Computed values

compound; symmetry; method; result
Mo5Nb2Ta; No. 69; PBEsol; cell volume (Z = 4) 513.9 Å³
B2 AuCd; No. 221; PET-OMat-S (machine-learned potential); "cell volume 39.00 Å³; number of formula units Z 1"